With r2SCAN+rVV10, we obtain for Ba1 Se4 Si1 Sr1 in P21/m, #11 a G of 16.2 GPa, a modulus of elasticity of 41.6 GPa, a Poisson's coefficient ν of 0.28, a D_calc of 4.69 g/cm3, a bulk modulus (K) of 30.8 GPa and an A^U of 0.96.
With r2SCAN and r2SCAN+rVV10, we obtain for Cd2 Cu1 Ga1 Te4 in I-42m, #121 an electronic dielectric constant of 9.47, an ε_ionic of 2.58, a refractive index of 3.08, a Δn of 0.032, a sub-gap reflectivity R of 0.260 and an electronic polarizability α_e of 43.1 Å³ per formula unit.
With r2SCAN meta-GGA, we obtain for Al4SnS7 in Pmn21 an average Bader volume of Al of 5.2 Å³, an average Bader volume of Sn of 31.0 Å³ and an average Bader volume of S of 33.4 Å³.
With r2SCAN+rVV10, we obtain for As2 Fr2 Mn1 Na1 in Ibam, #72 a density of states at the Fermi energy including spin-orbit interaction of 0.21 per eV per atom.
Calculations on B1 Mg1 O3 Rb1 in P213, #198 (calculated at 600 K) with r2SCAN meta-GGA yield a cutoff frequency for 50% of the phonon heat transport in 100 nm grains of 49 cm^-1 and a cutoff frequency for 90% of the phonon heat transport in 100 nm grains of 182 cm^-1.
With r2SCAN meta-GGA, we obtain for Nb5W in Cmmm a plasma energy ħω_p of 7.60 eV, a v_F,rms of 5.80 ×10⁵ m/s, a ρλ of 5.33 ×10⁻¹⁶ Ω m², a minimum plasma frequency of 7.17 eV, a largest intraband plasma frequency of 8.31 eV and a resistivity–mean free path product along the best axis of 4.48 ×10⁻¹⁶ Ω m².
With r2SCAN meta-GGA, we obtain for Ca2 Rh12 Si7 in P-6, #174 an average formation energy E_f for a vacancy set of 1.59 eV.
With r2SCAN meta-GGA, we obtain for In1 N1 O4 Sr1 in P21/c, #14 a net magnetic moment μ of 0.0 μB per atom.
Calculations on Cs2 F2 H4 K3 Na1 in C2, #5 ((001)-plane biaxial strain: +1%) with r2SCAN meta-GGA (remark: without LO-TO splitting) yield a highest phonon wavenumber at q = 0 (without LO–TO splitting) of 888 cm^-1.
Calculations on Ag at the Cu position (Ag_Cu) in Cu1 In4 Ir1 in Fmmm, #69 (sublattice concentration 1/4) with DFT-LDA yield a density of electronic states g(E) within roughly 0.4 eV on either side of the Fermi level of 0.509 states/eV per atom.
Calculations on Au6GaSn2 in C2/m with r2SCAN meta-GGA yield a bandwidth of hyperbolic dispersion of 0.00 eV and a mean interband ε″ (800–2500 nm) of 48.
With r2SCAN meta-GGA, we obtain for a neutral Sc vacancy defect (Vac_Sc) in Pt3 Sc2 Si2 in Pbam, #55 (at the Sc-rich extreme) an unrelaxed formation energy E_f of 4.41 eV and a change in total magnetic moment of 0.0 μB.
Calculations on PbBeF4 in Pnma with r2SCAN+rVV10 yield a number of electrons in occupied 6s states per Pb atom of 1.8, a normalized first moment of the occupied Pb 6s projected density of states about the VBM of -3.61 eV, a number of electrons in occupied 6p states per Pb atom of 0.6, a normalized first moment of the occupied Pb 6p projected density of states about the VBM of -3.05 eV, a number of electrons in occupied 2p states per F atom of 5.6 and a normalized first moment of the occupied F 2p projected density of states about the VBM of -2.28 eV.
Calculations on Be1 Cu1 Ga1 Se3 in Cm, #8 with r2SCAN meta-GGA yield a dE_g/dT at 300 K of -0.39 meV/K, a zero-point renormalization of the band gap of -91 meV, a vibrational correction to the energy gap at 300 K including zero-point motion of -163 meV, a band gap shift ΔE_g at 300 K relative to 0 K of -72 meV and a Tr(ε_∞)/3 of 7.70.
With r2SCAN+rVV10, we obtain for an YP(100)/PbBi2S4(001) junction a minimum atom–atom distance between film and substrate of 2.75 Å.
Calculations on Cr1 O6 Sr1 Te1 in P-31c, #163 with r2SCAN meta-GGA yield an E_above_hull of 13 meV/atom, a cohesive energy of 4.79 eV per atom, a D_calc of 4.93 g/cm3 and a ΔE_f with SOC of -2.049 eV per atom.
Calculations on CaHfSiO5 in C2/c with r2SCAN meta-GGA (remark: has imaginary modes) yield an electronic dielectric constant of 3.34, a refractive index of 1.83, a Δn of 0.067, a sub-gap reflectivity R of 0.086, an electronic polarizability α_e of 10.6 Å³ per formula unit and a highest polar longitudinal optical phonon frequency of 1005 cm^-1.
Calculations on Zr6C4As in Cmcm with r2SCAN meta-GGA yield a plasma energy ħω_p of 2.50 eV, a v_F,rms of 4.57 ×10⁵ m/s, a ρλ of 37.3 ×10⁻¹⁶ Ω m², a minimum plasma frequency of 1.44 eV, a largest intraband plasma frequency of 2.91 eV and a resistivity–mean free path product along the best axis of 27.0 ×10⁻¹⁶ Ω m².
With DFT (PBEsol), we obtain for Y at the Gd position (Y_Gd) in Ag2 Gd1 in I4/mmm, #139 (sublattice concentration 1/9) a substitution energy of -0.2 eV.
With DFT (PBEsol), we obtain for O1 Sb3 Zr5 (10-11) in P63/mcm, #193 a γ_surf of 1.2 J/m2.
Calculations on CeH2CP2O6 in C2/m, #12 with r2SCAN+U yield an average on-site force constant of Ce of 271 N/m, an average on-site force constant of H of 216 N/m, an average on-site force constant of C of 692 N/m, an average on-site force constant of P of 897 N/m and an average on-site force constant of O of 315 N/m.
Calculations on Ga6 In1 P7 in R3m, #160 with HSE06 hybrid DFT yield a volume of 21 Å3/atom.
With r2SCAN meta-GGA, we obtain for Sc3 Se1 (100) in Cmcm, #63 (Sc3 Se1 termination above Sc3 Se1) a work function of 3.1 eV.
With r2SCAN+rVV10, we obtain for CuHTe in P-1 a bandwidth of hyperbolic dispersion of 2.21 eV and a mean interband ε″ (800–2500 nm) of 4.8.